Calculated properties

PuY3Li4Se8 (space group No. 166) | r2SCAN | volume of the unit cell (hexagonal axes, Z = 3): 1129 Å³
TiNi2SiO6 (space group No. 2) | r²SCAN+U | volume of the unit cell (Z = 8): 819.2 Å³
Ca9Na (space group No. 123) | r2SCAN | volume of the unit cell (Z = 1): 425.7 Å³ | volume per atom: 42.57 Å³
W | EAM (force field) | volume of the unit cell (2 atoms): 31.70 Å³